Computed values

Sr2Mg6Sn3 [P-62m]
functional: DFT-r2SCAN
volume of the conventional unit cell (11 atoms): 310.3 Å³
volume per atom: 28.21 Å³

matlockite-type bismuth oxychloride
functional: r2SCAN+D4
volume of the conventional unit cell (6 atoms): 112.3 Å³

NbNi4Al [F-43m]
functional: DFT (LDA)
volume of the conventional unit cell: 283.5 Å³
number of atoms in the cell: 24

PbSi4O9 [C2]
functional: r2SCAN+rVV10
volume of the conventional unit cell (Z = 2): 308.8 Å³
volume per atom: 11.03 Å³